DFT results

formula & symmetry & functional & average volume per atom [Å3/atom] \\
\hline
Ca16OsSi7O32 & Cm & r2SCAN & 14 \\
monoclinic BiTiSiO₅ & C2/c & r2SCAN+U+rVV10 & 12 \\
tetragonal BaCuAl₃ & I4mm & PET-OMat-S (machine-learned potential) & 22 \\